formula	space group	theory	remark	result
cubic Mn₂₄Co₄Al	I4̄3m, cubic	PBE	-	magnetic moment 0.00 μB per formula unit
cubic TmHg	Pm3̄m, cubic	PBEsol	other calculations of this phase find no net moment	magnetic moment per formula unit 1.26 μB
rhombohedral NiAuAg₂	R3m, rhombohedral	HSEsol	another spin order may be lower	net magnetic moment 0.98 μB per formula unit
monoclinic V₂Pd₄Pt₃	C2/m, monoclinic	r2SCAN	-	total spin moment 0.00 μB per formula unit
orthorhombic K₂OsCOBr₅	Pnma, orthorhombic	r2SCAN+rVV10	-	total spin moment 0.00 μB per formula unit
orthorhombic TlAuThTe₃	Cmcm, orthorhombic	r2SCAN+rVV10	-	net moment 0.00 μB/formula unit
tetragonal PuOI	P4/nmm, tetragonal	LDA+U	other calculations of this phase find no net moment	net magnetic moment 5.00 μB per formula unit
tetragonal MnPt₃Ni₁₂	P4/mmm, tetragonal	PBEsol	another spin order may be lower	magnetic moment 11.70 μB per formula unit
Ta4NbCr	P4/mmm	r2SCAN	-	total spin moment 0.71 μB per formula unit
orthorhombic Ag₂HgSiO₄	Fmm2, orthorhombic	r2SCAN+rVV10	-	magnetic moment per formula unit 0.00 μB
rhombohedral Bi₂RuAlO₆	R3̄, rhombohedral	rSCAN	another spin order may be lower	magnetic moment 1.00 μB/formula unit
paraelectric antimony sulfide iodide	Pnma, orthorhombic	r2SCAN+D4	-	magnetic moment 0.00 μB/formula unit
hexagonal NaNbO₂	P6̄m2, hexagonal	r2SCAN	-	total magnetization per formula unit 0.00 μB
orthorhombic FeNiF₄	Cmmm, orthorhombic	PBE	-	total spin moment per formula unit 2.39 μB
tetragonal YCr₂Si₂	I4/mmm, tetragonal	TM	-	magnetic moment 0.00 μB/formula unit
orthorhombic VFe₈Pd₃	Pmmm, orthorhombic	r2SCAN	doubtful; another spin order may be lower	total spin moment per formula unit 20.95 μB
tetragonal Mg₅O₄(O₂)	I4/mmm, tetragonal	r2SCAN	-	magnetic moment 0.00 μB/formula unit
cubic sodium trifluoromanganate (NaMnF₃)	Pm3̄m, cubic	PBEsol	not the ground state	total magnetic moment per formula unit 5.0 μB
tetragonal Ti₂ZnGa	P4/mmm, tetragonal	r2SCAN	-	magnetic moment 0.00 μB per formula unit
cubic Ga₇B₃	Im3̄, cubic	r2SCAN	-	magnetic moment 0.00 μB/formula unit
orthorhombic Nb₂Cr₂CN₂	Imm2, orthorhombic	WC	another spin order may be lower	magnetic moment per formula unit 3.61 μB
tetragonal NdScSb	I4/mmm, tetragonal	PBEsol	other calculations of this phase find no net moment	total magnetic moment 4.84 μB/formula unit
beta-lithium aluminide	-	r2SCAN	-	magnetic moment 0.00 μB per formula unit
Sr6Ni2Sn	Immm	r2SCAN	-	total magnetization per formula unit 0.00 μB